Calculations on orthorhombic Li₃Pd₂H₃ (lithium palladium hydride) (space group No. 47) with DFT (r2SCAN) yield a magnetic moment of 0.00 μB/formula unit. Calculations on orthorhombic CaCuO₂ (calcium copper oxide) (space group No. 65) with r2SCAN+U yield a total magnetic moment per formula unit of 0.00 μB. Calculations on V3FeRu2 (space group P4/mmm) with DFT (r2SCAN) yield a total magnetic moment of 0.69 μB per formula unit. With DFT (r2SCAN), we obtain for orthorhombic intermetallic Co₃NiCu₃ (space group No. 44) (remark: another spin order may be lower) a net moment per formula unit of 6.11 μB. With vdW-DF-C09, we obtain for VPtS4 (space group P2/m) (remark: another spin order may be lower) a total spin moment of 1.04 μB/formula unit. Calculations on KRhF5 (space group Imma) with DFT (r2SCAN) yield a total spin moment per formula unit of 0.00 μB. With r2SCAN+rVV10, we obtain for orthorhombic CsRb₂KS₄ (cesium rubidium potassium sulfide) (space group No. 25) a total magnetic moment of 0.00 μB per formula unit. With DFT-LDA, we obtain for orthorhombic intermetallic CeRuCo (space group No. 74) a magnetic moment per formula unit of 0.46 μB. With DFT (r2SCAN), we obtain for trigonal Ta₂Si₃As (space group No. 151) a magnetic moment of 0.00 μB/formula unit. Calculations on cubic Cs₂MnI₆ (cesium manganese iodide) (space group No. 225) with hybrid DFT (HSE06) yield a magnetic moment per formula unit of 3.00 μB. With DFT-LDA, we obtain for Fe5Co4Si3 (space group Imm2) (remark: another spin order may be lower) a magnetic moment of 14.96 μB per formula unit. With PBEsol+SOC, we obtain for LaCoO3 (space group Imma) (remark: another spin order may be lower) a net magnetic moment of 1.07 μB/formula unit. Calculations on triclinic Ni₂MoO₆ (nickel molybdenum oxide) (space group No. 1) with r2SCAN+U (remark: the magnetic order is undecided) yield a total magnetic moment per formula unit of 0.40 μB. With DFT (r2SCAN), we obtain for monoclinic HfPtSi (hafnium platinum silicide) (space group No. 11) a magnetic moment per formula unit of 0.00 μB. Calculations on orthorhombic intermetallic TiPd₅ (space group No. 65) with DFT (r2SCAN) yield a magnetic moment per formula unit of 0.00 μB. With DFT (r2SCAN), we obtain for rhombohedral Co₃NiIr₄As₂₄ (cobalt nickel iridium arsenide) (space group No. 148) a net moment per formula unit of 0.00 μB.